Computed values

GeSbSeS glass (atomic ratio Ge:Sb:Se:S = 5:34:56:5) / r2SCAN+rVV10 (remark: a learned potential made the glass) / vibrational entropy at 300 K: 5.26 k_B per atom / E_ZPE: 23.7 meV per atom
MnLaS3 [Pnma] / r²SCAN / energy above the convex hull: 40 meV per atom / atomization energy per atom: 4.90 eV per atom / DOS at the Fermi level: 0.09 per eV per atom / band-structure Sommerfeld coefficient γ_band: 1.10 mJ/(mol K²) / ρ: 4.74 g/cm3
AuPt2Y [I4/mmm] / r²SCAN / energy above the convex hull: 66 meV per atom / atomization energy per atom: 5.64 eV per atom / DOS at the Fermi level: 0.30 per eV per atom / band-structure Sommerfeld coefficient γ_band: 2.84 mJ/(mol K²) / ρ: 15.52 g/cm3 / formation energy per atom including spin-orbit coupling: -0.876 eV per atom
PtFeTi2 [P4/mmm] / r²SCAN / energy above the convex hull: 40 meV per atom / atomization energy per atom: 5.53 eV per atom / DOS at the Fermi level: 0.56 per eV per atom / band-structure Sommerfeld coefficient γ_band: 5.28 mJ/(mol K²) / ρ: 9.84 g/cm3 / formation energy per atom including spin-orbit coupling: -0.595 eV per atom
InScY2 [P21/m] / r²SCAN / energy above the convex hull: 43 meV per atom / atomization energy per atom: 4.00 eV per atom / DOS at the Fermi level: 0.65 per eV per atom / band-structure Sommerfeld coefficient γ_band: 6.12 mJ/(mol K²) / ρ: 5.01 g/cm3
In4NiBa [Pmma] / r²SCAN / energy above the convex hull: 66 meV per atom / atomization energy per atom: 3.10 eV per atom / DOS at the Fermi level: 0.34 per eV per atom / band-structure Sommerfeld coefficient γ_band: 4.80 mJ/(mol K²) / ρ: 7.10 g/cm3
Bi6InMg7 [R3] / r2SCAN+rVV10 / energy above the convex hull: 102 meV per atom / atomization energy per atom: 2.35 eV per atom / DOS at the Fermi level: 0.34 per eV per atom / band-structure Sommerfeld coefficient γ_band: 11.2 mJ/(mol K²) / ρ: 6.08 g/cm3 / formation energy per atom including spin-orbit coupling: -0.177 eV per atom
Ga2MgTe4 [P-42m] / GGA-PBEsol / lowest optical-branch frequency at the BZ center (negative for an imaginary mode): 50.96 cm⁻¹ / mean linear thermal expansivity at 300 K: 7.142 10⁻⁶/K / Grüneisen constant γ at 300 K: 0.521 / molar heat capacity at constant pressure and 300 K: 167.65 J/(mol K) / standard entropy at 298.15 K: 294.98 J/(mol K)
ZrP2S6 [P42/m] / r²SCAN / 50 K vibrational entropy: 25.2 J/(mol K) / 100 K vibrational entropy: 75.6 J/(mol K) / 200 K vibrational entropy: 167.4 J/(mol K) / 298 K vibrational entropy: 237.6 J/(mol K) / 600 K vibrational entropy: 378.9 J/(mol K) / 1000 K vibrational entropy: 490.5 J/(mol K)
AlCo4Mn3 [I4/mmm] / r2SCAN, harmonic / DFT (r2SCAN) vibrational entropy at T = 298 K: 187.2 J/(mol K) / max. phonon frequency at q = 0 (r2SCAN, without NAC): 355 cm⁻¹ / largest imaginary phonon frequency (r2SCAN, given as negative, 0 if none): 0 cm⁻¹ / lowest zone-center optical phonon frequency from r2SCAN (imaginary modes shown as negative): 210 cm⁻¹ / r²SCAN mean phonon frequency: 244 cm⁻¹ / r2SCAN-calculated energy of zero-point motion: 45.4 meV per atom
ZnPdNi2Sc4 [R-3m] / r²SCAN / energy above the convex hull: 26 meV per atom / atomization energy per atom: 4.41 eV per atom / DOS at the Fermi level: 0.74 per eV per atom / band-structure Sommerfeld coefficient γ_band: 13.84 mJ/(mol K²) / ρ: 5.77 g/cm3
NbW2 [Cmcm], -2.4% (100) biaxial strain / PBEsol+DMFT / γ: 3.138 mJ/(mol K²)
Mo2TaHfC4 [Cmmm] / PBEsol+DMFT / γ: 8.288 mJ/(mol K²)
GaPd4Pt4 [I4/mmm] / PBEsol+DMFT / γ: 24.831 mJ/(mol K²)
Sn4PdRh2 [C2/m] / r²SCAN / energy above the convex hull: 59 meV per atom / atomization energy per atom: 4.41 eV per atom / DOS at the Fermi level: 0.32 per eV per atom / band-structure Sommerfeld coefficient γ_band: 5.32 mJ/(mol K²) / ρ: 9.17 g/cm3 / formation energy per atom including spin-orbit coupling: -0.403 eV per atom
Sn2AuAg2 [P-1] / r²SCAN / energy above the convex hull: 79 meV per atom / atomization energy per atom: 3.12 eV per atom / DOS at the Fermi level: 0.31 per eV per atom / band-structure Sommerfeld coefficient γ_band: 3.70 mJ/(mol K²) / ρ: 9.77 g/cm3 / formation energy per atom including spin-orbit coupling: 0.022 eV per atom
ZnAgPd2 [P4/mmm] / r²SCAN / energy above the convex hull: 0.0 meV per atom / atomization energy per atom: 3.52 eV per atom / DOS at the Fermi level: 0.23 per eV per atom / band-structure Sommerfeld coefficient γ_band: 2.16 mJ/(mol K²) / ρ: 10.69 g/cm3
In3BiTe4 [I4/mmm] / r2SCAN+rVV10 / energy above the convex hull: 65 meV per atom / atomization energy per atom: 2.88 eV per atom / DOS at the Fermi level: 0.59 per eV per atom / band-structure Sommerfeld coefficient γ_band: 11.20 mJ/(mol K²) / ρ: 7.13 g/cm3 / formation energy per atom including spin-orbit coupling: -0.321 eV per atom
Ga2CuIr2FeTi2 [P-4m2], -1.5% (001) biaxial strain / PBEsol+DMFT / γ: 16.032 mJ/(mol K²)
SnNi3N [Pm-3m], +1.5% (111) biaxial strain / PBEsol+DMFT / γ: 11.330 mJ/(mol K²)
CdSnGeAsP [P1] / r²SCAN / energy above the convex hull: 99 meV per atom / atomization energy per atom: 2.95 eV per atom / DOS at the Fermi level: 0.04 per eV per atom / band-structure Sommerfeld coefficient γ_band: 0.40 mJ/(mol K²) / ρ: 5.63 g/cm3 / formation energy per atom including spin-orbit coupling: -0.052 eV per atom
Co2B [I4/mcm] / PBEsol+DMFT at 600 K with a fixed double counting / magnetic-ion PDOS normalized to the total DOS at the poorer DMFT gap edge (0 when the gap is absent or determined by a wide band): 0.00 % / electronic heat capacity coefficient by DMFT: 33.0 mJ/(mol K²); vs experiment: Sommerfeld coefficient 13.401 mJ/(mol K²)
amorphous Si56Al23B21 oxynitride with 40% N / r2SCAN+rVV10 (remark: a learned potential made the glass) / vibrational entropy at 300 K: 1.40 k_B per atom / E_ZPE: 110 meV per atom
LiGdTe2 [P3m1] / harmonic phonons (r2SCAN, with PBEsol's Born charges) / ratio of the frequencies just above and just below the lowest phonon gap in r2SCAN (1 for a gapless spectrum): 1.36 / r2SCAN-calculated energy of zero-point motion: 24.7 meV per atom / DFT (r2SCAN) vibrational entropy at T = 298 K: 165.6 J/(mol K) / C_V(298 K) from r2SCAN harmonic phonons: 95.2 J/(mol K) / harmonic vibrational heat capacity per unit volume at 298 K calculated with r2SCAN: 1.23 MJ/(m³·K)
Os4PrB4 [P42/n] / r²SCAN (remark: 4f levels left out) / energy above the convex hull: 0.0 meV per atom / DOS at the Fermi level: 0.70 per eV per atom / band-structure Sommerfeld coefficient γ_band: 14.76 mJ/(mol K²) / ρ: 13.58 g/cm3 / formation energy per atom including spin-orbit coupling: -0.412 eV per atom
co-substituted Au5Zn8 (Cu on 4/10 Au sites, Sn on 2/16 Zn sites) / r²SCAN (remark: it fails the test of stability) / relative volume of formation: -2.35 % / heat of formation: -0.111 eV/atom / signed distance to the convex hull of competing phases (negative if stable): 0.058 eV/atom
Au4TiMg [Cmmm] / PBEsol+DMFT / γ: 6.630 mJ/(mol K²)
BiAlCdSe [R3m] / r²SCAN / lowest optical-branch frequency at the BZ center (negative for an imaginary mode): 37.00 cm⁻¹ / mean linear thermal expansivity at 300 K: 6.840 10⁻⁶/K / in-plane (⊥ c) coefficient of linear thermal expansion at 300 K: 7.264 10⁻⁶/K / linear thermal expansivity along c at 300 K: 5.991 10⁻⁶/K / Grüneisen constant γ at 300 K: 0.747 / molar heat capacity at constant pressure and 300 K: 94.64 J/(mol K)
TaMn4Os [F-43m] / PBEsol+DMFT / γ: 14.286 mJ/(mol K²)
Al3Pd2Ti3 [Pmmm] / r²SCAN / energy above the convex hull: 37 meV per atom / atomization energy per atom: 4.72 eV per atom / DOS at the Fermi level: 0.54 per eV per atom / band-structure Sommerfeld coefficient γ_band: 10.08 mJ/(mol K²) / ρ: 5.87 g/cm3
Rh3AsP [I212121] / PBEsol+DMFT / γ: 6.325 mJ/(mol K²)
ZrTl2S3 [P21/m] / r2SCAN+rVV10 / C_v(50 K): 61.8 J/(mol K) / C_v(100 K): 100.8 J/(mol K) / C_v(200 K): 132.0 J/(mol K) / C_v(298 K): 141.0 J/(mol K) / C_v(600 K): 147.6 J/(mol K) / C_v(1000 K): 148.8 J/(mol K)